crystal, space group, theory, result
A15 Fe, Pm-3n, r2SCAN, conventional cell volume 95.71 Å³; number of atoms in the cell 8
SrCa2Cd3O6, C2/m, r2SCAN+rVV10, conventional cell volume 329.5 Å³; number of formula units Z 2; volume per atom 13.73 Å³
Hf2N2S, P63/mmc, PBEsol, conventional cell volume 138.4 Å³; number of formula units Z 2
Ga5Al2P3Sb4, R3m, PBEsol, "conventional cell volume (hexagonal axes, 42 atoms) 1047 Å³; volume per atom 24.93 Å³"
LaNi5Si3, Cmcm, r2SCAN, conventional cell volume (36 atoms) 501.8 Å³; volume per atom 13.94 Å³
Ta2Te2Se, P21/m, r2SCAN, conventional cell volume (Z = 2) 233.4 Å³; volume per atom 23.34 Å³
Li5Tm3Mg2N6, C2, r2SCAN, conventional cell volume (Z = 2) 350.4 Å³; volume per atom 10.95 Å³
Cs2HfCl4Br2, C2/m, r2SCAN, conventional cell volume (Z = 2) 595.3 Å³; volume per atom 33.07 Å³
Na2Au8InAl7, I222, r2SCAN, conventional cell volume 1518 Å³; number of formula units Z 4; volume per atom 21.08 Å³
C2H10ClFeN6O3S2, P-1, r2SCAN+rVV10, conventional cell volume (Z = 2) 577.0 Å³
TiFe3Al2, P4/mmm, PET-OMat-S (machine-learned potential), conventional cell volume (Z = 1) 73.74 Å³; volume per atom 12.29 Å³
AgCu3Ni2Sn2, Pmm2, PET-OMat-S (machine-learned potential), conventional cell volume 117.4 Å³; number of atoms in the cell 8
Cu6BiSn, P-6m2, PBEsol, conventional cell volume 117.5 Å³; number of atoms in the cell 8; volume per atom 14.69 Å³
Te2O2I7F, P1, rVV10, conventional cell volume 439.3 Å³; number of formula units Z 1
CuIr3, Pm-3m, PET-OMat-S (machine-learned potential), conventional cell volume 56.44 Å³; number of atoms in the cell 4; volume per atom 14.11 Å³
HfPd2In, Fm-3m, r2SCAN, conventional cell volume (16 atoms) 280.4 Å³; volume per atom 17.53 Å³
CaWO4, I41/a, r2SCAN, conventional cell volume 314.1 Å³; number of formula units Z 4
rock-salt InAs, Fm-3m, PET-OMAD-S (machine-learned potential), conventional cell volume 180.9 Å³; number of formula units Z 4; volume per atom 22.62 Å³
Zr2Ni2Zn3, C2/m, r2SCAN, conventional cell volume (Z = 2) 214.8 Å³
Y2Mg3Pd2, C2/m, r2SCAN, conventional cell volume (Z = 2) 312.2 Å³; volume per atom 22.30 Å³
CsNaPdBi2, Cmcm, r2SCAN+rVV10, conventional cell volume (20 atoms) 660.0 Å³
Ga4PBiSb2, P-42m, rMS-RPBEl, conventional cell volume (8 atoms) 221.6 Å³
Cs2CdBr4, Pnma, r2SCAN+rVV10, conventional cell volume 1100 Å³; number of atoms in the cell 28; volume per atom 39.29 Å³
NaCl-type CsI, -, WC, conventional cell volume (Z = 4) 442.2 Å³